Calculations on electrons in Cu2ZnSiSe4 [Pmn21] with HSE06+SOC yield a maximum PF/τ at 300 K with a Seebeck coefficient of at least 100 μV/K in magnitude of 1.6 ×10¹⁰ W/(m K² s) and a maximum PF/τ at 600 K with a Seebeck coefficient of at least 100 μV/K in magnitude of 4.5 ×10¹⁰ W/(m K² s).
Calculations on the Y-Ir-Au compound Y6Ir5Au [Immm, orthorhombic] with r²SCAN yield a ρλ product along the least favorable axis of 24.1 ×10⁻¹⁶ Ω m².
With LDA, we obtain for the Mo-Ag compound MoAg [R-3m, rhombohedral] a volume of 15.4 Å³ per atom.
With r2SCAN+rVV10, we obtain for kermesite (Sb2OS2) [P-1, triclinic] (at 300 K) a percentage ratio of third-order to harmonic forces under classical thermal sampling of 16, a percentage of the inverse lifetime of heat-carrying phonons due to four-phonon collisions of 12 and a percentage contribution of tunneling to thermal conductivity of 11.
With vdW-DF3-opt2, we obtain for DyAs (dysprosium arsenide) [Fm-3m, cubic] an E_form of -1.60 eV/atom. Experimentally, it has a formation enthalpy of -78.1 kcal/mol (NaCl structure).
With PBEsol, we obtain for Ba4ZnCuO6 (barium zinc copper oxide) [C2/m, monoclinic] a bulk modulus B of 86 GPa.
With r2SCAN+U, we obtain for Zn2Fe3VO8 (zinc iron vanadium oxide) [C2/m, monoclinic] an electron effective mass of 2.70 m0.
Calculations on the (110) face of GdMoO4Cl [C2/m, monoclinic] (terminated by Cl over O) with r²SCAN yield a local magnetic moment of the topmost Gd atoms of 6.86 μB.
Calculations on CaMoO4(001) (scheelite structure) covered by Cr(110) with r2SCAN+rVV10 yield an interface spacing of 1.42 Å.
Calculations on CaTlSbCl6 [P312, trigonal] with PET-OMAD-S (machine-learned potential) yield an E_form of -1.44 eV/atom.
Calculations on Na4Pd2Pt2InGa [P2/m] with r²SCAN yield a shear modulus of elasticity of 19 GPa and a Young's modulus of 50 GPa.
With r²SCAN, we obtain for KY2CuS4 (potassium yttrium copper sulfide) [Cmcm, orthorhombic] an electric field gradient Vzz at K of 0.69 ×10²¹ V/m², a potassium electric field gradient (EFG) asymmetry parameter of 0.62, a K quadrupolar coupling magnitude of 1.01 MHz, a highest pure quadrupole resonance frequency of potassium of 0.537 MHz, an electric field gradient Vzz at Y of 1.01 ×10²¹ V/m² and an yttrium electric field gradient (EFG) asymmetry parameter of 0.33.